GeSiO4 (space group Cmmm) | revTPSS | unit-cell volume (12 atoms) 105.4 Å³
FOPr (space group P4/nmm) | HSE06 | unit-cell volume (Z = 2) 79.99 Å³
Co2Cu2Ni (space group P-1) | MACE-MPA-0 (machine-learned potential) | unit-cell volume (Z = 1) 56.74 Å³
infinite-layer FeO2Sr (space group P4/mmm) | r2SCAN+U | unit-cell volume 55.48 Å³ | number of formula units Z 1
Al3W2 (space group P4/m) | LAK | unit-cell volume (10 atoms) 152.7 Å³
InNSn2 (space group R3m) | SG4 | unit-cell volume (hexagonal axes) 241.3 Å³ | number of formula units Z 3
AgBr6Cs2La (space group Fm-3m) | GGA-PBEsol | unit-cell volume 1458 Å³ | number of formula units Z 4
Ag2GeHgS2Te2 (space group C2) | optPBE-vdW | unit-cell volume 452.0 Å³ | number of formula units Z 2
AuAg9InSn (space group P4mm) | r²SCAN | unit-cell volume 218.4 Å³ | number of formula units Z 1
DyGePt (space group Pnma) | r²SCAN | unit-cell volume (Z = 4) 230.9 Å³
LiInC (space group P63/mmc) | PET-OMAD-S (machine-learned potential) | unit-cell volume 92.23 Å³ | number of atoms in the cell 6
CuC5N3H4S (space group P2_1) | r2SCAN+rVV10 | unit-cell volume 310.9 Å³ | number of formula units Z 2
aluminum monotelluride (space group P6_3/mmc) | LDA | unit-cell volume 193.0 Å³ | number of formula units Z 4
K2Pb2S3 (space group C2/m) | PET-MAD-S 1.6+D3(BJ) (machine-learned potential) | unit-cell volume (14 atoms) 433.8 Å³
ordered CdSnSe1.25S0.25Te0.5 (space group I4mm) | GGA-PBEsol | unit-cell volume 803.0 Å³ | number of atoms in the cell 32
stishovite (silica) | PET-OMAD-S (machine-learned potential) | unit-cell volume 47.18 Å³ | number of atoms in the cell 6